Calculated properties

Calculations on Lu2Sc4Bi3Te3 (lutetium scandium bismuth telluride) (C2/m, #12) with r2SCAN yield an avg. distance from Sc to its 6 NNs of 2.994 Å and an avg. distance from Lu to its 6 NNs of 3.032 Å.